Calculations on LiLuF4 (lithium lutetium fluoride) (space group No. 88) with optB88-vdW yield an a of 5.140 Å and a c of 10.600 Å. Experiment gives it a = 5.123, c = 10.52 Å (single crystal). With r2SCAN+rVV10 shifted to the HSE06 gap, we obtain for C14H10O8 (space group No. 15) a refractive index n (λ → ∞) of 1.89, an electronic contribution to the dielectric constant of 3.58, a refractive index n (λ = 589 nm) of 2.12, a zero-frequency electronic birefringence Δn(0) of 0.445, a birefringence at 589 nm of 0.696 and an energy at which direct absorption first reaches 1 per micrometre of 2.13 eV. Calculations on Al2ZnAgY (space group No. 107) with DFT (LDA) yield a calculated energy band gap of 0.00 eV. Calculations on AuHf (space group No. 129) with revPBE yield an a of 3.531 Å and a c of 6.416 Å. Measurements on it find a = 3.46 Å (TiCu type (B11)). Calculations on MoNaH2F8 (space group No. 66) with r2SCAN+U yield a convex hull distance ΔE_hull of 0.0 meV per atom and a mass density of 2.89 g/cm³. Calculations on p-type transport in Al4La2O9 (space group No. 55) with HSE06 + spin-orbit coupling (remark: The holes are so heavy that they may hop rather than move in bands, which the calculation assumes) yield a Seebeck coefficient α for a doping density of 1e+18/cm³ at 600 K of 816 μV K⁻¹, a Seebeck coefficient α for a doping density of 1e+19/cm³ at 600 K of 618 μV K⁻¹, a Seebeck coefficient α for a doping density of 1e+20/cm³ at 600 K of 420 μV K⁻¹ and a Seebeck coefficient α for a doping density of 1e+21/cm³ at 600 K of 221 μV K⁻¹. Calculations on MoSeI (space group F-43m) with DFT (r2SCAN) yield a Vzz at the Mo nucleus of 0.82 ×10²¹ V/m², an asymmetry parameter of the electric field gradient at Mo of 0.00, an absolute value of eQV_zz/h at the molybdenum nucleus of 0.434 MHz, a highest pure quadrupole resonance frequency of molybdenum of 0.130 MHz, a Vzz at the Se nucleus of -6.99 ×10²¹ V/m² and an asymmetry parameter of the electric field gradient at Se of 0.00. With PET-MAD-S 1.6 (machine-learned potential), we obtain for Ge4Si7C (space group No. 156) a mean atomic volume of 19.3 Å³/atom. With DFT (r2SCAN), we obtain for Gd4Si3S12 (space group R3c) a convex hull distance ΔE_hull of 15 meV per atom, an E_coh per atom of 5.06 eV/atom and a mass density of 4.48 g/cm³. When Gd4Si3S12 (monoclinic, P21/c) is measured, the density is 4.185 g/cm³ (single crystal, calculated from X-ray cell). With HSE06 + spin-orbit coupling, we obtain for Cu3AsO4 (space group No. 215) a relaxation-time-normalized electrical conductivity of the undoped crystal at room temperature of 0.0036 ×10¹⁸ per Ω m s and a relaxation-time-normalized electrical conductivity of the undoped crystal at 600 K of 0.31 ×10¹⁸ per Ω m s. With SevenNet-l3i5 (machine-learned potential), we obtain for InBSb2 (space group No. 160) a mean atomic volume of 24.4 Å³/atom. Calculations on AgCu3 (space group No. 166) with DFT (r2SCAN) yield a plasma frequency ωp of 8.64 eV, a root mean square (RMS) electron velocity on the Fermi surface of 11.6 ×10⁵ m/s, a ρλ of 7.76 ×10⁻¹⁶ Ω m², a lowest free-carrier plasma energy of 8.02 eV, a maximum Drude plasma frequency of 8.93 eV and a resistivity scaling figure of merit ρλ for the best axis of 7.12 ×10⁻¹⁶ Ω m². Calculations on CuLaO2 (space group No. 194) with DFT (r2SCAN) yield a shear modulus μ of 26.6 GPa, a Young modulus of 73.8 GPa, a Poisson's ratio σ of 0.39, a mass density of 5.38 g/cm³, a modulus of hydrostatic compression of 107 GPa and a universal anisotropy factor AU of 3.5. In experiments on CuLaO2 (delafossite, rhombohedral, R-3m), the bulk modulus is 154 GPa (powder, high-pressure XRD). With DFT (r2SCAN), we obtain for NbZr5N6 (space group No. 164) (non-spin-polarized) a mass density of 7.41 g/cm³, an E_coh per atom of 7.09 eV/atom and a D(EF) of 0.343 per eV per atom. With hybrid DFT (HSE06), we obtain for AlAgCo2 (space group No. 156) (under uniaxial strain of +1% in the [1-100] direction) a net magnetization of 1.03 Bohr magnetons per atom. With DFT (PBEsol), we obtain for AgLi2PS4 (space group I-42m) (+6.75% shear strain between [100] and [001]) a minimum optical phonon frequency ω_min at the Γ point (imaginary modes negative) of 50.66 1/cm.